Simulation summary

[r2SCAN+rVV10] 3R β-CuSCN (space group R3m): maximum acousto-optic figure of merit M2 for longitudinal waves = 31.20 10⁻¹⁵ s³/kg, highest value of the Brillouin figure n⁷p²/(ρv) = 1600.1 10⁻⁹ m² s/kg, pressure coefficient of the mean refractive index = 19.33 10⁻³ per GPa, stress-optical constant C_max = 75.4 per TPa